First-principles data

With r2SCAN+rVV10, we obtain for the AgAl3As2Te2(1 1 4) surface [No. 115] (terminated by AlAsTe over AgAl) an outward relaxation of surface As atoms relative to the slab center of 0.07 angstrom, an outward relaxation of surface Te atoms relative to the slab center of 0.54 angstrom and an outward relaxation of surface Al atoms relative to the slab center of -0.61 angstrom.
With r2SCAN, we obtain for the (NH4)3Ga2(PO4)3(2 0 -1) surface [No. 15] (terminated by O over O, O and 3 H) an outward relaxation of surface O atoms relative to the slab center of -0.06 angstrom.